Computed values

[r2SCAN+rVV10] Y2Tl3O2 (P4/nmm): unit-cell volume = 296.4 Å³, number of atoms in the cell = 14
[r2SCAN+D3(BJ)] orthorhombic GeO2 (Ima2): unit-cell volume = 452.0 Å³, number of formula units Z = 8, volume per atom = 18.84 Å³
[GGA-PBE] cubic Mn (Im-3m): unit-cell volume = 21.55 Å³, number of atoms in the cell = 2
[MS2] tetragonal AgAcOSe (P4/nmm): unit-cell volume (8 atoms) = 165.5 Å³, volume per atom = 20.69 Å³
[r²SCAN] monoclinic InTi5 (P2/m): unit-cell volume (6 atoms) = 106.9 Å³, volume per atom = 17.82 Å³
[r²SCAN] monoclinic TiCdBaSe4 (P21/m): unit-cell volume = 411.6 Å³, number of formula units Z = 2
[SOGGA] MnVB6 (Cm): unit-cell volume (Z = 2) = 117.4 Å³
[OFR2] cubic ZnGaYLa (F-43m): unit-cell volume = 382.7 Å³, number of formula units Z = 4, volume per atom = 23.92 Å³
[GGA-PBEsol] tetragonal Ru3Nb2Sc (P4/mmm): unit-cell volume (Z = 1) = 93.64 Å³
[GGA-PBEsol] monoclinic Al2BaO4 (C2): unit-cell volume (28 atoms) = 413.1 Å³, volume per atom = 14.76 Å³
[SevenNet-0 (machine-learned potential)] hexagonal MgHf4N2Se (P-6m2): unit-cell volume = 131.6 Å³, number of formula units Z = 1
[mBEEF] LuInGa2N4 (I-4): unit-cell volume = 216.1 Å³, number of formula units Z = 2, volume per atom = 13.51 Å³